First-principles data

L10 PtHg
functional: PET-OMat-S (machine-learned potential)
cell volume (Z = 1): 36.31 Å³

VAl (P-6m2, No. 187)
functional: PBEsol
volume of the conventional unit cell: 28.27 Å³
number of formula units Z: 1
volume per atom: 14.14 Å³

Sc4Pt2ZnGa (R-3m)
functional: r²SCAN
cell volume (hexagonal axes, 24 atoms): 433.9 Å³
volume per atom: 18.08 Å³

Ac<sub>2</sub>TcO<sub>4</sub> (I4/mmm, No. 139)
functional: r²SCAN+rVV10
volume of the unit cell: 227.8 Å³
number of formula units Z: 2

TlCu<sub>2</sub>Te<sub>2</sub> (P-3m1, No. 164)
functional: r²SCAN
unit cell volume (Z = 1): 129.1 Å³

Ag3Al5 (P4mm)
functional: PET-OMat-S (machine-learned potential)
unit cell volume: 134.3 Å³
number of formula units Z: 1
volume per atom: 16.78 Å³

HfTi<sub>2</sub>N<sub>4</sub> (C2/m, No. 12)
functional: r²SCAN
unit cell volume (Z = 2): 181.9 Å³
volume per atom: 12.99 Å³

PtTaNbS<sub>4</sub>Se<sub>2</sub> (Cm, No. 8)
functional: vdW-DF3-opt1
volume of the unit cell (18 atoms): 357.8 Å³
volume per atom: 19.88 Å³

ZnSn<sub>3</sub>O<sub>7</sub> (P6<sub>3</sub>, No. 173)
functional: r²SCAN
unit cell volume (22 atoms): 262.0 Å³

TcRh<sub>3</sub> (P6<sub>3</sub>/mmc, No. 194)
functional: r²SCAN
cell volume V: 110.2 Å³
number of atoms in the cell: 8
volume per atom: 13.77 Å³

InGa<sub>2</sub>Bi<sub>3</sub> (P3m1, No. 156)
functional: PBEsol
cell volume V (6 atoms): 202.7 Å³

LuZnF<sub>5</sub> (Cm, No. 8)
functional: r²SCAN
cell volume (Z = 2): 190.8 Å³